First-principles data

| formula | symmetry | theory | remark | magnetic moment [μB per formula unit] |
|---|---|---|---|---|
| BaTe<sub>2</sub>O<sub>6</sub> | Cmcm | r2SCANh | - | 0.00 |
| ZrMnPt<sub>2</sub> | P4/mmm | LDA (VWN) | another spin order may be lower | 2.83 |
| Li<sub>2</sub>CrMnO<sub>4</sub> | C2/c | r2SCAN | - | 0.00 |
| Rb2Ni2ZnO4 | C2/c | PBE+U | - | 0.00 |
| La<sub>8</sub>Mg<sub>2</sub>N<sub>9</sub> | R-3m | r2SCAN | - | 0.00 |
| orthorhombic KNaCd₂P₂ | No. 51 | r2SCAN+rVV10 | - | 0.00 |
| Ca3MgSi4O12 | Ia-3 | r2SCAN | - | 0.00 |
| SnTa<sub>2</sub>O<sub>6</sub> | P-31m | r2SCAN+rVV10 | - | 0.00 |
| MnFe2PdNi2 | P4mm | r2SCAN-L | another spin order may be lower | 11.19 |
| KMn<sub>2</sub>AsS | Cmmm | r2SCAN | - | 0.00 |
| KLa2PTe2 | P-3m1 | r2SCAN+rVV10 | - | 0.00 |
| CsKAgNbS<sub>4</sub> | C2/c | r2SCAN | - | 0.00 |